Simulation summary

[DFT-r2SCAN] Hf2Ta3Ir (space group P63/mmc): unscreened Drude plasma energy = 3.41 eV, ħω of the lowest plasmon = 20.07 eV, Q_LSP (−ε′/ε″) at 633 nm = 0.04, absorptance averaged over the solar spectrum in the opaque limit = 40 %, fraction of daylight transmitted by a 10-nm-thick film = 17 %, hyperbolic bandwidth = 0.00 eV
[r2SCAN+SOC] BaIn2Se4 (space group I422) (remark: doubtful): conduction-band effective mass = 0.35 mₑ
[r2SCAN shifted to the HSE06 gap + SOC] ZrBi3K3S8 (space group R-3m): n(0) = 2.75, ion-clamped dielectric constant = 7.57, real refractive index (589 nm) = 3.31, long-wavelength refractive-index anisotropy = 0.446, double refraction for 589 nm light = 0.896, photon energy hν at the 1 per micron onset of direct absorption = 2.35 eV
[r2SCAN+rVV10] SiSe2 (space group P21/c): conduction-band effective mass = 0.65 mₑ